DFT results

CdZnS2 (I-42d) | DFT (LDA) | unit-cell volume: 336.9 Å³ | number of formula units Z: 4
Cs2KCmF6 (P-1) | DFT (r2SCAN) | unit-cell volume (10 atoms): 219.8 Å³ | volume per atom: 21.98 Å³
PdRu7Si4 (I-42m) | PET-OMat-S (machine-learned potential) | unit-cell volume (24 atoms): 358.5 Å³
SnSiGe2 (P3m1) | DFT (LDA) | unit-cell volume: 197.4 Å³ | number of formula units Z: 2
Ti3ZnN (P6_3/mmc) | DFT (r2SCAN) | unit-cell volume (10 atoms): 136.4 Å³ | volume per atom: 13.64 Å³
MoRh2 (Cmcm) | DFT-PBEsol | unit-cell volume (Z = 4): 167.7 Å³
CaPtAl9 (P6_3/mmc) | DFT (r2SCAN) | unit-cell volume: 404.8 Å³ | number of atoms in the cell: 22
CaCdBe(SeO4)F4 (I-4m2) | DFT (r2SCAN) | unit-cell volume (Z = 2): 308.2 Å³
naquite (FeSi) | optB88-vdW | unit-cell volume: 88.64 Å³ | number of atoms in the cell: 8
cubic perovskite BaZrO3 | LAK | unit-cell volume: 76.21 Å³ | number of atoms in the cell: 5
ZnSiN2 (R3m) | PBE+D3(BJ) | unit-cell volume (hexagonal axes): 126.2 Å³ | number of formula units Z: 3
corundum-type In2O3 | PET-MAD-S 1.6 (machine-learned potential) | unit-cell volume (hexagonal axes, Z = 6): 382.0 Å³
MoZn6 (Fm-3m) | TM | unit-cell volume: 434.2 Å³ | number of atoms in the cell: 28 | volume per atom: 15.51 Å³
AlN (Fm-3m) | B1WC | unit-cell volume: 65.06 Å³ | number of atoms in the cell: 8
zincblende ZnTe | DFT (r2SCAN) | unit-cell volume: 228.7 Å³ | number of atoms in the cell: 8
BaSr2Si6 (R-3) | DFT-PBEsol | unit-cell volume (hexagonal axes): 631.3 Å³ | number of atoms in the cell: 27